Computed values

HSE06 run on Cs₇F₁₅Fe₄ in P2₁/c, No. 14 finished: computed band gap = 3.43 eV
r²SCAN run on CInTiV(11-20) surface in P6₃mc, No. 186, 6.1 Å film finished: computed band gap = 0.00 eV
HSE06 run on C18H14CuN8O8S2 in P-1 finished: computed band gap = 2.75 eV
B3LYP run on green phase BaCuHo₂O₅ (remark: 4f levels left out) finished: computed band gap = 3.65 eV
HSE06 run on Fe₇O₁₂Zn₂ in I4₁/amd, No. 141 finished: computed band gap = 0.72 eV
GW (G₀W₀@HSE06) run on Se₆TiZr₂ in C2/m, No. 12 finished: computed band gap = 0.92 eV
HSE06 run on BeLiO₄Ta in Pnma, No. 62 finished: computed band gap = 4.75 eV
HSE06 run on CrGaIn₂O₆ in R3, No. 146 finished: computed band gap = 3.25 eV
GW (G₀W₀@r²SCAN) run on Ga₄HgP₄Se in R3m, No. 160 finished: computed band gap = 1.75 eV
r²SCAN+rVV10 run on B₃Ga₂O₉Tl in P-62c, No. 190 finished: computed band gap = 2.55 eV
HSE06 run on Cd₂HgSe₃ in Cc, No. 9, +0.75% biaxial strain in the (001) plane finished: computed band gap = 0.88 eV
HSE06 run on Na5SrTaP4 in Cc finished: computed band gap = 1.98 eV
HSE06 run on Hf₃Ir₆ScY₂ in Immm, No. 71 finished: computed band gap = 0.00 eV
r²SCAN+D3(BJ) run on Si3GeS4 in Cm finished: computed band gap = 0.22 eV
GW (G₀W₀@HSE06) run on Cd₃LiO₄Rb in Cm, No. 8 finished: computed band gap = 2.34 eV
r²SCAN+rVV10 run on Ba₁₉In₉N₉ in C2/m, No. 12 finished: computed band gap = 0.00 eV
HSE06 run on Mg₂MnMoO₆ in P1, No. 1 finished: computed band gap = 1.21 eV
r²SCAN run on Pd2Ag in I4/mmm finished: computed band gap = 0.00 eV
HSE06 run on Au₂CaGe₂Sc in P-3m1, No. 164 finished: computed band gap = 0.00 eV
r²SCAN+rVV10 run on Br₆HfTe₄ in P-1, No. 2 finished: computed band gap = 0.75 eV
PBEsol run on O₄PtRu in Cmmm, No. 65, +1.2% biaxial strain in the (001) plane finished: computed band gap = 0.00 eV
r²SCAN run on NdS₆Tm₃ in P2₁/m, No. 11 (remark: 4f levels left out) finished: computed band gap = 1.32 eV
HSE06 run on AgMn₂Te₄ in Fd-3m, No. 227 finished: computed band gap = 0.00 eV
r²SCAN run on Ca₂IrMg₃ in P6₃/mmc, No. 194 finished: computed band gap = 0.00 eV